Simulation summary

Sr$_2$Y$_2$Ge$_2$O (I4/mmm) by DFT-r2SCAN -> ΔE$_{hull}$ 0.0 meV atom⁻¹, cohesive energy of the solid 4.77 eV atom⁻¹, electronic density of states at the Fermi level N(E$_F$) 0.09 per eV per atom, Sommerfeld parameter γ from the bare DOS at E$_F$ 1.40 mJ/(mol K²), density 4.79 g/cm^3
ZnAlCrS4 (Imma) by DFT-r2SCAN -> phonon entropy at 50 K 8.4 J/(mol K), phonon entropy at 100 K 37.8 J/(mol K), phonon entropy at 200 K 108.5 J/(mol K), phonon entropy at 298 K 165.2 J/(mol K), phonon entropy at 600 K 278.6 J/(mol K), phonon entropy at 1000 K 365.4 J/(mol K)